Compound  Space group  Functional  Result
AlGaMg$_{3}$  Immm, #71  DFT (r2SCAN)  hull distance 69 meV atom⁻¹; energy of cohesion 2.35 eV/atom; total density of states (TDOS) at E$_{F}$ 0.32 per eV per atom; bare linear specific-heat coefficient γ$_{b}$ 3.75 mJ/(mol K²); mass density 2.79 g/cm3
B$_{2}$Ru$_{2}$Y  I4/mmm, #139  DFT (r2SCAN)  hull distance 63 meV atom⁻¹; energy of cohesion 6.37 eV/atom; total density of states (TDOS) at E$_{F}$ 0.37 per eV per atom; bare linear specific-heat coefficient γ$_{b}$ 4.35 mJ/(mol K²); mass density 7.05 g/cm3
BaC$_{2}$CsO$_{6}$  C2/c, #15  DFT (r2SCAN)  hull distance 68 meV atom⁻¹; energy of cohesion 5.45 eV/atom; total density of states (TDOS) at E$_{F}$ 0.54 per eV per atom; bare linear specific-heat coefficient γ$_{b}$ 12.6 mJ/(mol K²); mass density 3.51 g/cm3
ordered Ba$_{0.5}$Sr$_{0.5}$NiAs$_{2}$  Amm2, #38  DFT (r2SCAN)  hull distance 21 meV atom⁻¹; energy of cohesion 3.88 eV/atom; total density of states (TDOS) at E$_{F}$ 0.35 per eV per atom; bare linear specific-heat coefficient γ$_{b}$ 3.28 mJ/(mol K²); mass density 6.40 g/cm3
Ga$_{2}$In  Cmmm, #65  DFT (r2SCAN)  hull distance 118 meV atom⁻¹; energy of cohesion 2.57 eV/atom; total density of states (TDOS) at E$_{F}$ 0.39 per eV per atom; bare linear specific-heat coefficient γ$_{b}$ 2.76 mJ/(mol K²); mass density 6.75 g/cm3
Mg2Rh4Pt2B  I4/mmm  DFT (r2SCAN)  hull distance 8 meV atom⁻¹; energy of cohesion 5.25 eV/atom; total density of states (TDOS) at E$_{F}$ 0.72 per eV per atom; bare linear specific-heat coefficient γ$_{b}$ 15.30 mJ/(mol K²); mass density 11.37 g/cm3; formation energy with SOC -0.494 eV/atom
Co$_{2}$La  R3m, #160  DFT (r2SCAN)  hull distance 117 meV atom⁻¹; energy of cohesion 4.39 eV/atom; total density of states (TDOS) at E$_{F}$ 0.57 per eV per atom; bare linear specific-heat coefficient γ$_{b}$ 4.05 mJ/(mol K²); mass density 8.48 g/cm3
La$_{2}$RhSi  Amm2, #38  DFT (r2SCAN)  hull distance 49 meV atom⁻¹; energy of cohesion 5.29 eV/atom; total density of states (TDOS) at E$_{F}$ 1.00 per eV per atom; bare linear specific-heat coefficient γ$_{b}$ 9.44 mJ/(mol K²); mass density 6.76 g/cm3
InOTi$_{3}$  Cmcm, #63  DFT (r2SCAN)  hull distance 26 meV atom⁻¹; energy of cohesion 5.13 eV/atom; total density of states (TDOS) at E$_{F}$ 0.53 per eV per atom; bare linear specific-heat coefficient γ$_{b}$ 6.25 mJ/(mol K²); mass density 6.13 g/cm3
RhRuVZn  F$\bar{4}$3m, #216  DFT (r2SCAN)  hull distance 19 meV atom⁻¹; energy of cohesion 4.92 eV/atom; total density of states (TDOS) at E$_{F}$ 0.12 per eV per atom; bare linear specific-heat coefficient γ$_{b}$ 1.16 mJ/(mol K²); mass density 10.05 g/cm3
Ba2AuAl7  P4mm  DFT (r2SCAN)  hull distance 0.0 meV atom⁻¹; energy of cohesion 3.66 eV/atom; total density of states (TDOS) at E$_{F}$ 0.33 per eV per atom; bare linear specific-heat coefficient γ$_{b}$ 7.7 mJ/(mol K²); mass density 4.72 g/cm3; formation energy with SOC -0.401 eV/atom
InNiRuSc  Pmmm, #47  DFT (r2SCAN)  hull distance 0.0 meV atom⁻¹; energy of cohesion 4.79 eV/atom; total density of states (TDOS) at E$_{F}$ 0.19 per eV per atom; bare linear specific-heat coefficient γ$_{b}$ 1.76 mJ/(mol K²); mass density 8.47 g/cm3